Calculated properties

r2SCAN with HSE06 band edges gives TiSi on Si(001), with segregated La (remark: this method failed its lab check) an electron barrier of 0.25 eV and a hole barrier of 0.87 eV.
r2SCAN with HSE06 band edges predicts that Pd3B deposited on O-terminated diamond(100) (remark: this method failed its lab check) has an electron barrier of 1.88 eV and a hole barrier of 3.42 eV.
r2SCAN+rVV10 with HSE06 band edges gives the VSe2/single-layer Sb2Te3 contact (remark: this method failed a lab check: a barrier's change between two contacts, against spectra) an electron barrier of 0.424 eV and a hole barrier of 0.310 eV.
r2SCAN+rVV10 with HSE06 band edges gives the NiSi2(110)/single-layer WSe2 contact (remark: this method failed a lab check: a barrier's change between two contacts, against spectra) an electron barrier of 1.21 eV and a hole barrier of 0.540 eV.
r2SCAN+rVV10 with HSE06 band edges gives TiN(100) [Fm-3m] deposited on ZnIn2Se4(100) [I-4] (remark: this method failed a lab check: a barrier's change between two metals on one substrate) an electron barrier of 0.596 eV and a hole barrier of 1.22 eV.
r2SCAN+rVV10 with HSE06 band edges predicts that Fm-3m InTe(110) on I-42d CuAlTe2(110) (remark: this method failed a lab check: a barrier's change between two metals on one substrate) has an electron barrier of 1.39 eV and a hole barrier of 0.720 eV.
r2SCAN+rVV10 with HSE06 band edges gives Al(110) [Fm-3m] deposited on Ca3PN(110) [Pm-3m], fit 2 (remark: this method failed a lab check: a barrier's change between two metals on one substrate) an electron barrier of 0.802 eV and a hole barrier of 0.816 eV.
r2SCAN+rVV10 with HSE06 band edges predicts that Nb5Si3(100) [I4/mcm] deposited on NaF(100) [Fm-3m] (remark: this method failed a lab check: a barrier's change between two metals on one substrate) has an electron barrier of 2.58 eV and a hole barrier of 6.26 eV.